crystal	space group	lab value	method	result
MnSO4·H2O	C2	MnSO4(H2O)1 (szmikite, C2/c): density = 2.95 g/cm³	r2SCAN+U	crystallographic density D_x 2.58 g cm⁻³; ΔE vs. competing phases 46 meV/atom
Ta2BaSe4	P-6m2	-	r2SCAN+rVV10	crystallographic density D_x 7.81 g cm⁻³; cohesive energy E_c 5.53 eV/atom